When Ca5(AsO4)3(OH) (space group P63) is calculated with r²SCAN, the formation energy per atom is -2.5 eV/atom.
We ran r²SCAN on Al$_{4}$PtCo$_{3}$ (space group #47) (keeping the Ru$_{3}$PtAl$_{4}$ lattice) and found that its mean distance to the closest neighbouring atom is 2.555 Å and its average first-shell bond length around the Co site is 2.717 Å.
We ran PBEsol on AlInZn$_{3}$Se$_{3}$S$_{3}$ (space group #1) and found that its formation energy per atom is -0.7 eV/atom.
When an In$_{x}$Ga$_{1-x}$As (x = 0.6875)/AlAs$_{1-x}$Sb$_{x}$ (x = 0.1875) heterostructure, pseudomorphic on InP(001) is calculated with HSE06 + SOC, the conduction band offset of AlAs$_{0.8125}$Sb$_{0.1875}$ with respect to In$_{0.6875}$Ga$_{0.3125}$As is 0.761 eV, the valence band offset of In$_{0.6875}$Ga$_{0.3125}$As with respect to AlAs$_{0.8125}$Sb$_{0.1875}$ is 0.253 eV, the calculated energy gap of In$_{0.6875}$Ga$_{0.3125}$As is 0.477 eV and the calculated energy gap of AlAs$_{0.8125}$Sb$_{0.1875}$ is 1.491 eV.
When NbTa$_{2}$Ti$_{2}$B$_{6}$ (space group #65) is calculated with r²SCAN, the elastic stiffness constant C$_{11}$ is 589 GPa, the elastic stiffness constant C$_{12}$ is 102 GPa, the elastic stiffness constant C$_{13}$ is 158 GPa, the elastic stiffness constant C$_{22}$ is 567 GPa, the elastic stiffness constant C$_{23}$ is 136 GPa and the elastic stiffness constant C$_{33}$ is 496 GPa.
When MnCaCs$_{2}$I$_{6}$ (space group #164) is calculated with r2SCAN+U+rVV10, the total magnetic moment per atom is 0.0 Bohr magnetons per atom.
We ran r²SCAN on GaCuTlF$_{6}$ (space group #5) and found that its magnitude of the Cu spin magnetic moment with spin-orbit coupling is 0.78 μ_B and its net spin moment with SOC is 1.00 μB per formula unit.
When TiVTc2 (space group Fm-3m) is calculated with r²SCAN, the Im ε$_{inter}$ at ħω = 0.5 eV is 26, the Im ε$_{inter}$ at ħω = 0.75 eV is 21, the Im ε$_{inter}$ at ħω = 1 eV is 29, the Im ε$_{inter}$ at ħω = 1.25 eV is 44, the Im ε$_{inter}$ at ħω = 1.5 eV is 36 and the Im ε$_{inter}$ at ħω = 2 eV is 28.
When Zn$_{2}$Ni$_{7}$Fe$_{2}$ (space group #2) is calculated with r²SCAN, the total magnetic moment per atom is 0.9 Bohr magnetons per atom.
We ran r2SCAN+U+rVV10 on Mn$_{2}$PbCs$_{3}$Cl$_{9}$ (space group #164) and found that its energy separation to the next valence band of the same spin is 0.56 eV.
When C$_{20}$H$_{6}$F$_{10}$N$_{2}$O$_{2}$ (space group #2) is calculated with r2SCAN+rVV10, the energy above the convex hull is 314 meV atom⁻¹, the cohesion energy is 5.37 eV/atom and the density is 1.92 g/cm3.
We ran r²SCAN on Mg$_{12}$Sr (space group #139) and found that its Fermi-level DOS projected onto Sr 4d orbitals (per eV per Sr atom) is 0.95.
We ran r2SCAN+rVV10 on MnMgTe$_{2}$ (space group #115) and found that its band-gap shift per unit pressure is -22.3 meV/GPa, its calculated band gap volume deformation potential is 0.90 eV, its calculated volume deformation potential of the minimum direct band gap is 1.58 eV, its normalized volume derivative of the magnetic moment, (V/M)(dM/dV) is 0.17 and its B is 40.5 GPa.
When the (103) surface of GdCoSi (space group P4/nmm) (ending in Gd0.5Si0.5 (out of GdCoSi) over 0.5 Co (out of GdCoSi), GdCo0.5Si (out of GdCoSi), Gd0.5CoSi0.5 (out of GdCoSi) and GdCoSi) is calculated with r²SCAN, the m$_{loc}$ of the uppermost Gd sites is 7.04 μ_B.
When Rb2Rh(NO3)5·H2O (space group P-1) is calculated with r2SCAN shifted to the HSE06 gap, the n(589 nm) at 42° from the b axis is 1.68, the n(589 nm) at 53° from the b axis is 1.69 and the RI at 589 nm (16° from the c axis) is 1.78.
We ran HSE06 on Ti$_{2}$MgS$_{4}$ (space group #12) and found that its maximum absolute local magnetic moment on Ti (atomic-sphere integration) is 0.77 μ_B.
We ran r2SCAN with HSE06 band edges on a Se$_{P}$ center in Au$_{2}$BaP$_{4}$ (space group #70) (in the growth limit that most favours this defect) (remark: further charges may be stable) and found that its formation energy E$_{f}$ of the defect with charge +1 for a Fermi level at the top of the valence band is 1.70 eV and its formation energy E$_{f}$ of the defect with charge -1 for a Fermi level at the top of the valence band is 3.80 eV.
We ran HSE06 + SOC on hole transport in VCa$_{3}$N$_{3}$ (space group #63) and found that its peak relaxation-time-normalized power factor at 300 K is 43 ×10¹⁰ W/(m K² s), its peak relaxation-time-normalized power factor at 600 K is 55 ×10¹⁰ W/(m K² s) and its peak relaxation-time-normalized power factor at 900 K is 61 ×10¹⁰ W/(m K² s).
When holmium at the silver position in trigonal InScAg2O4 (space group P-3m1) (at the chemical potentials of the host's decomposition phases) is calculated with r2SCAN with HSE06 band edges (remark: further charges may be stable), the formation energy E$_{f}$ of the defect with charge +2 for a Fermi level at the top of the valence band is 1.85 eV, the formation energy E$_{f}$ of the defect with charge +1 for a Fermi level at the top of the valence band is 3.82 eV and the formation energy E$_{f}$ of the defect with charge 0 for a Fermi level at the top of the valence band is 5.94 eV.
When Al$_{4}$GaInP$_{6}$ (space group #156) (under biaxial strain of -1% in the (0001) plane) is calculated with SevenNet-l3i5+D3(BJ) (machine-learned potential), the mean atomic volume is 21 Å^3/atom.
When Y2Sc3Se6 (space group C2/m) is calculated with r²SCAN, the Fermi-level DOS projected onto Y 4d orbitals (per eV per Y atom) is 0.66, the Fermi-level DOS projected onto Sc 3d orbitals (per eV per Sc atom) is 1.04 and the Fermi-level DOS projected onto Se 4p orbitals (per eV per Se atom) is 0.068.
We ran HSE06 on Pb2MgTeO8 (space group Cmmm) and found that its calculated E$_{gap}$ is 1.5 eV.
As measured, TiN (Fm-3m) has a density of 5.43 g/cm³ (theoretical density). When titanium(III) nitride (TiN) is calculated with PBEsol, the density is 5.53 g/cm3, the energy above the lowest-energy combination of other phases is -76 meV atom⁻¹ and the N(E$_{F}$) is 0.40 per eV per atom.
When a Ta$_{W}$ center in 2H-tungsten(IV) selenide is calculated with r2SCAN+rVV10 with HSE06 band edges, the acceptor ionization energy (0/1-) is 0.09 eV and the (0/1-) charge transition level below the CBM is 1.41 eV.